First-principles data

Rb2CdPb (Cmcm)
functional: DFT (r2SCAN)
cell volume per atom: 43.1 A^3/atom

ordered Mg0.25Zn0.75S (P-43m), zinc antisite on the sulfur site (Zn_S), in the growth that favours it most
functional: r2SCAN with HSE06 band edges
remark: further charges may be stable
ΔEf(q = +2) with the Fermi energy at the VBM: -0.82 eV
ΔEf(q = +1) with the Fermi energy at the VBM: 1.06 eV
ΔEf(q = 0) with the Fermi energy at the VBM: 3.13 eV
ΔEf(q = -1) with the Fermi energy at the VBM: 6.20 eV
ΔEf(q = -2) with the Fermi energy at the VBM: 9.82 eV

Nb5Si4 (P4_12_12)
functional: DFT (r2SCAN)
magnetic moment: 0.00 Bohr magnetons per atom

Li5AlCl8 (Cmmm)
functional: DFT (r2SCAN)
energy offset between the first and second valence bands: 0.00 eV

Ag4ZrF10 (I4/m)
functional: DFT (r2SCAN)
elastic constant C11: 116 GPa
elastic constant C12: 76.3 GPa
elastic constant C13: 65.0 GPa
elastic constant C33: 136 GPa
elastic constant C44: 10.9 GPa
elastic constant C66: 18.4 GPa

Y2TeSeS (C2/m)
functional: r2SCAN+rVV10
me*: 0.90 m0

BaSrNiIr (R3m)
functional: r2SCAN+rVV10
strain ε of the layer when freed from the bulk: 0.5 %
interlayer spacing in the crystal: 8.21 Å
shortest distance between atoms in adjacent layers: 4.86 Å

BiSe2O5(OH) bilayer
functional: r2SCAN+rVV10
separation work: 0.319 J/m^2
interlayer shear stiffness: 35.0 GPa/nm
vdW gap between facing atomic planes: 1.93 Å

Zr2CoRu (Fm-3m)
functional: DFT (r2SCAN)
absorption cross section per unit volume of a small sphere in water from 400 to 700 nm: 9.7 μm²/μm³
absorption cross section per unit volume of a small sphere in water from 700 to 1350 nm: 6.2 μm²/μm³

As4S10 (R3c)
functional: a fit to the RPA's screening (on r2SCAN's bands)
range-separation parameter: 1.12 Å⁻¹

Be3Ti4N6 (R3m)
functional: DFT (r2SCAN)
modulus of rigidity: 187 GPa
modulus of elasticity: 454 GPa

LiGeS2 (P-1)
functional: DFT (r2SCAN)
mean atoms-in-molecules (AIM) charge on Li: 0.91 e
mean atoms-in-molecules (AIM) charge on Ge: 1.05 e
mean atoms-in-molecules (AIM) charge on S: -0.98 e